DFT results

Formula	Space group	System	Method	Remark	Result
Cu2NpRuO8	Cmmm, No. 65	-	r²SCAN+U	-	nearest neighbours (Ru–O) 1.78 Å; nearest neighbours (Cu–O) 1.90 Å; nearest neighbours (Np–O) 1.91 Å
Bi2ScInO	P4/mmm	-	HSE06	without LO-TO splitting	highest zone-center phonon frequency 505 cm-1
a-Si0.115C0.808N0.077:H (22 at.% H, 2.760 g/cm3)	-	-	r²SCAN+rVV10	a learned potential made the glass; the glass is under strong stress	Cahill-Pohl minimum thermal conductivity at 300 K 1.9 W/(m K); Cahill-Pohl minimum thermal conductivity at high temperature 4.2 W/(m K); longitudinal speed of sound 12.5 km/s; transverse speed of sound 7.14 km/s
NiPt3Ge2	Ibam	-	r2SCAN	-	mean Bader charge (Ni) 0.07 e; mean Bader charge (Pt) -0.44 e; mean Bader charge (Ge) 0.62 e
orthorhombic GdTiO3	-	-	r²SCAN+U	-	field gradient Vzz (Gd) -12.9 ×10²¹ V/m²; field gradient's asymmetry (Gd) 0.30; quadrupole coupling size (Gd) 395 MHz; highest NQR line (Gd) 201 MHz; field gradient Vzz (Ti) 6.58 ×10²¹ V/m²; field gradient's asymmetry (Ti) 0.70
Co3NCl2I	Pm, No. 6	-	r2SCAN	-	net magnetic moment 0.71 μB/atom
CaHfIrO6	P-31c	-	r2SCAN	-	formation energy -2.30 eV/atom
Sc2HfRh9	P4/mmm, No. 123	-	r2SCAN	metallic, and in good metals electrons carry most of the heat	bulk over shear modulus 2.11; longitudinal sound speed 5.62 km/s; transverse sound speed 3.03 km/s; mean sound speed 3.38 km/s; Debye temperature 409 K; minimum lattice thermal conductivity 1.1 W/(m K)
amorphous niobium tantalum titanium oxide (Nb0.43Ta0.3Ti0.27O2.365)	-	-	r²SCAN+rVV10	a learned potential made the glass	density 5.18 g/cm³
orthorhombic Si2N2O(110) covered by fcc Cu(100)	-	-	r²SCAN+rVV10 with HSE06 band edges	this method failed a lab check: a barrier's change between two metals on one substrate	electron barrier 4.02 eV; hole barrier 2.63 eV
BaYAgO3	P21/m	at 300 K	r2SCAN	-	median free path (heat carriers) 28 nm; median speed (heat carriers) 2.0 km/s; median lifetime (heat carriers) 14 ps
amorphous Ge34Sb34Te32	-	-	r²SCAN+rVV10	a learned potential made the glass	density 5.769 g/cm³; Young's modulus 33.943 GPa; mean coordination 3.120; mean bond length 2.732 Å; formation energy 0.092 eV/atom
rutile HfO2	-	Li interstitial (Li_i)	r²SCAN with HSE06 band edges	further charges may be stable	emission width at 300 K (hole capture at charge 0) 0.61 eV
CaIn3Ge4	Pc, No. 7	-	r2SCAN	-	net magnetic moment 0.00 μB/atom
TaVGe	P4/nmm, No. 129	-	r2SCAN	-	volume 15.2 Å³/atom
Rb3VCl6	C2/c, No. 15	-	r²SCAN+U+rVV10	-	effective density of valence states at 300 K 6e+20 per cm³; distance to the next valence band of its spin 0.00 eV; distance to the valence top of the other spin 0.84 eV
VOCl	Pmmn, No. 59	-	r²SCAN+U+rVV10	-	field gradient Vzz (V) -5.73 ×10²¹ V/m²; field gradient's asymmetry (V) 0.77; quadrupole coupling size (V) 7.20 MHz; highest NQR line (V) 1.44 MHz; field gradient Vzz (O) 1.98 ×10²¹ V/m²; field gradient's asymmetry (O) 0.16
cubic SnTe(111)/rhombohedral GeSb2Te4(0001) junction	-	-	r²SCAN+rVV10	-	work of separation 0.45 J/m²; shortest distance across 3.27 Å
Mn4RhPd3	Pmmm, No. 47	-	r2SCAN	-	elastic constant (C11) 230 GPa; elastic constant (C12) 135 GPa; elastic constant (C13) 61.4 GPa; elastic constant (C22) 214 GPa; elastic constant (C23) 133 GPa; elastic constant (C33) 233 GPa
ErPdTl	P-62m, No. 189	-	r2SCAN	-	mean interband ε2 from 800 to 2500 nm 30
MnFeNi10	C2/m, No. 12	-	PBEsol	-	lowest optical phonon at the zone centre (negative if imaginary) 145.6 cm⁻¹
Mg4Al	C2/m, No. 12	-	r²SCAN+rVV10	-	shear modulus 19 GPa; Young's modulus 50 GPa
CuScTe2	P-42_1m, No. 113	-	HSE06	-	theoretical least direct gap 0.99 eV; theoretical band gap with spin-orbit coupling 0.69 eV; theoretical least direct gap with spin-orbit coupling 0.73 eV
Gd2Pd6Si	R-3m, No. 166	-	r2SCAN	-	states at the Fermi level per eV per atom of its element (Gd 5d) 0.43; states at the Fermi level per eV per atom of its element (Gd 4f) 0.025; states at the Fermi level per eV per atom of its element (Pd 4d) 0.12; states at the Fermi level per eV per atom of its element (Si 3p) 0.36
Co(0001)/ZrSiO4(100) stack	-	-	r²SCAN+rVV10	-	spacing 1.83 Å
Zn5SeS4	I-4m2, No. 119	S self-interstitial (S_i)	r²SCAN with HSE06 band edges	-	unpaired electrons (charge +1) 1; unpaired electrons (charge 0) 0.00; unpaired electrons (charge -2) 0.00
MgZn3O4	Pmn2_1, No. 31	Cr at the Mg position (Cr_Mg), optimal growth conditions for forming the defect	r²SCAN with HSE06 band edges	further charges may be stable	formation energy with Fermi level at valence band top (charge +4) -2.57 eV; formation energy with Fermi level at valence band top (charge +3) -3.07 eV; formation energy with Fermi level at valence band top (charge +2) -3.09 eV; formation energy with Fermi level at valence band top (charge +1) -1.11 eV
Y2TeO6	P2_12_12_1, No. 19	-	r2SCAN	-	electron Frohlich coupling 2.14; electron polaron binding 146 meV; electron polaron mass 0.93 m_e; mean longitudinal polar phonon 67 meV
RbHTe	Amm2, No. 38	-	HSE06	-	theoretical band gap 1.14 eV
BeB2C2	Pmmn, No. 59	-	HSE06	-	theoretical band gap 1.10 eV
C6H18F4O2P2Si	P2_1/c, No. 14	-	r²SCAN + spin-orbit coupling	-	valence spin splitting 0.00 meV; valence spin splitting coefficient α 0.00 eV Å; conduction spin splitting 0.00 meV; conduction spin splitting coefficient α 0.00 eV Å
Tl2Sr(SeO4)2	R-3m	electrons	r²SCAN + spin-orbit coupling	-	highest power factor over relaxation time (300 K) 5.4 ×10¹⁰ W/(m K² s); highest power factor over relaxation time (600 K) 18 ×10¹⁰ W/(m K² s); highest power factor over relaxation time (900 K) 30 ×10¹⁰ W/(m K² s)